Calculations on Hg4S2SeTe in Cm with DFT (PBEsol) (remark: doubtful) yield a cell volume V of 453.2 Å³ and a number of atoms in the cell of 16.